Simulation summary

Cs4Co3F10 (P-1) by r²SCAN+U -> rms displacement of Cs along the a axis at 298 K 0.126 Å, r.m.s. amplitude of vibration of cesium parallel to the b axis at 298 K 0.127 Å, 298 K rms displacement ⟨u_c²⟩^(1/2) of cesium atoms 0.155 Å, rms displacement of Co along the a axis at 298 K 0.102 Å, r.m.s. amplitude of vibration of cobalt parallel to the b axis at 298 K 0.106 Å, 298 K rms displacement ⟨u_c²⟩^(1/2) of cobalt atoms 0.099 Å
MgIr2Sn (P4/mmm), Mössbauer hyperfine parameters of 119Sn by r2SCAN meta-GGA -> Sn IS vs. CaSnO3 or SnO2 1.00 mm/s, Sn quadrupole splitting 0.31 mm/s, main component Vzz of the EFG tensor at Sn -3.68 ×10²¹ V/m², tin electric field gradient (EFG) asymmetry parameter 0.00